DFT-LDA gives BN (F-43m, #216) a cell volume (8 atoms) of 45.84 Å³.
r²SCAN gives V2B (I4/mcm, #140) a cell volume of 125.2 Å³ and a number of formula units Z of 4.
HSE06+D3(BJ) gives HfTaSe (P4/nmm, #129) a cell volume of 110.8 Å³ and a number of formula units Z of 2.
MACE-MPA-0 (machine-learned potential) predicts that SrAg2GaGe (I4mm, #107) has a cell volume of 224.0 Å³ and a number of atoms in the cell of 10.